Calculated properties

AlSb0.9375As0.0625/In0.3125Al0.6875As0.4375Sb0.5625 interface grown on GaSb(001) | HSE06 + SOC | CBO (In0.3125Al0.6875As0.4375Sb0.5625 relative to AlSb0.9375As0.0625) -0.273 eV | VBO (AlSb0.9375As0.0625 relative to In0.3125Al0.6875As0.4375Sb0.5625) 0.048 eV | calculated band gap of AlSb0.9375As0.0625 1.502 eV | calculated band gap of In0.3125Al0.6875As0.4375Sb0.5625 1.277 eV
β-Ga0.75Al1.25O3/β-Ga2O3 interface grown on β-Ga0.75Al1.25O3(010) | a dielectric-dependent hybrid + SOC | CBO (β-Ga2O3 relative to β-Ga0.75Al1.25O3) -1.412 eV | calculated band gap of β-Ga0.75Al1.25O3 6.737 eV | calculated band gap of β-Ga2O3 5.260 eV
LaLu0.75Sc0.25O3/SrSnO3 interface grown on SrSnO3(001) | a dielectric-dependent hybrid + SOC (remark: this method failed a lab check: barrier for electrons) | CBO (SrSnO3 relative to LaLu0.75Sc0.25O3) -3.112 eV
Al0.9375Ga0.0625As0.8125P0.1875/In0.0625Al0.5Ga0.4375As interface grown on GaAs(001) | HSE06 + SOC | CBO (In0.0625Al0.5Ga0.4375As relative to Al0.9375Ga0.0625As0.8125P0.1875) 0.301 eV | VBO (Al0.9375Ga0.0625As0.8125P0.1875 relative to In0.0625Al0.5Ga0.4375As) -0.356 eV | calculated band gap of Al0.9375Ga0.0625As0.8125P0.1875 1.956 eV | calculated band gap of In0.0625Al0.5Ga0.4375As 1.901 eV
Mg0.75Cd0.25S/In0.3125Ga0.6875P0.875Sb0.125 interface grown on Ge(110) | HSE06 + SOC (remark: this method failed a lab check: barrier for electrons) | CBO (In0.3125Ga0.6875P0.875Sb0.125 relative to Mg0.75Cd0.25S) 0.069 eV
AlSb0.4375As0.5625/Al0.125In0.875As interface grown on InP(001) | HSE06 + SOC | CBO (Al0.125In0.875As relative to AlSb0.4375As0.5625) -0.840 eV | VBO (AlSb0.4375As0.5625 relative to Al0.125In0.875As) -0.113 eV | calculated band gap of AlSb0.4375As0.5625 1.55 eV | calculated band gap of Al0.125In0.875As 0.600 eV
GaN/In0.0625Al0.75Ga0.1875N interface grown on GaN(0001) | HSE06 + SOC | CBO (In0.0625Al0.75Ga0.1875N relative to GaN) 0.703 eV | calculated band gap of GaN 3.223 eV | calculated band gap of In0.0625Al0.75Ga0.1875N 4.361 eV
GaSb/AlSb0.8125P0.1875 interface grown on GaSb(001) | HSE06 + SOC | CBO (AlSb0.8125P0.1875 relative to GaSb) 0.185 eV | VBO (GaSb relative to AlSb0.8125P0.1875) 0.534 eV | calculated band gap of GaSb 0.589 eV | calculated band gap of AlSb0.8125P0.1875 1.307 eV
In0.5625Al0.4375As0.875Sb0.125/In0.3125Ga0.6875As0.25Sb0.75 on InAs(001) | HSE06 + SOC | CBO (In0.3125Ga0.6875As0.25Sb0.75 relative to In0.5625Al0.4375As0.875Sb0.125) 0.032 eV | VBO (In0.5625Al0.4375As0.875Sb0.125 relative to In0.3125Ga0.6875As0.25Sb0.75) -0.533 eV | calculated band gap of In0.5625Al0.4375As0.875Sb0.125 0.814 eV | calculated band gap of In0.3125Ga0.6875As0.25Sb0.75 0.313 eV
Zn0.1875Mg0.8125S0.0625Se0.9375/InP interface grown on InP(110) | HSE06 + SOC (remark: this method failed a lab check: barrier for electrons) | CBO (InP relative to Zn0.1875Mg0.8125S0.0625Se0.9375) -0.627 eV
BiScO3/LaIn0.5Sc0.5O3 interface grown on KNbO3(001) | a dielectric-dependent hybrid + SOC (remark: this method failed a lab check: barrier for electrons) | CBO (LaIn0.5Sc0.5O3 relative to BiScO3) 2.219 eV
Ge0.84375Si0.15625/Ge interface grown on Ge(001) | HSE06 + SOC | CBO (Ge relative to Ge0.84375Si0.15625) -0.0286 eV | VBO (Ge0.84375Si0.15625 relative to Ge) -0.0992 eV | calculated band gap of Ge0.84375Si0.15625 0.844 eV | calculated band gap of Ge 0.716 eV
In0.1875Al0.125Ga0.6875As/In0.25Al0.25Ga0.5As0.9375Sb0.0625 interface grown on GaAs(001) | HSE06 + SOC | CBO (In0.25Al0.25Ga0.5As0.9375Sb0.0625 relative to In0.1875Al0.125Ga0.6875As) 0.0634 eV | VBO (In0.1875Al0.125Ga0.6875As relative to In0.25Al0.25Ga0.5As0.9375Sb0.0625) -0.0719 eV | calculated band gap of In0.1875Al0.125Ga0.6875As 1.23 eV | calculated band gap of In0.25Al0.25Ga0.5As0.9375Sb0.0625 1.22 eV
Al0.8125Ga0.1875As0.125Sb0.875/GaSb interface grown on GaSb(001) | HSE06 + SOC | CBO (GaSb relative to Al0.8125Ga0.1875As0.125Sb0.875) -0.419 eV | VBO (Al0.8125Ga0.1875As0.125Sb0.875 relative to GaSb) -0.417 eV | calculated band gap of Al0.8125Ga0.1875As0.125Sb0.875 1.425 eV | calculated band gap of GaSb 0.589 eV
AlSb0.3125As0.6875/Al0.25Ga0.75As0.75Sb0.25 interface grown on AlSb0.3125As0.6875(001) | HSE06 + SOC | CBO (Al0.25Ga0.75As0.75Sb0.25 relative to AlSb0.3125As0.6875) -0.184 eV | VBO (AlSb0.3125As0.6875 relative to Al0.25Ga0.75As0.75Sb0.25) -0.327 eV | calculated band gap of AlSb0.3125As0.6875 1.599 eV | calculated band gap of Al0.25Ga0.75As0.75Sb0.25 1.088 eV
β-In0.25Al0.75GaO3/β-Ga1.75In0.25O3 interface grown on β-In0.25Al0.75GaO3(−201) | a dielectric-dependent hybrid + SOC | CBO (β-Ga1.75In0.25O3 relative to β-In0.25Al0.75GaO3) -0.540 eV | calculated band gap of β-In0.25Al0.75GaO3 5.516 eV | calculated band gap of β-Ga1.75In0.25O3 4.867 eV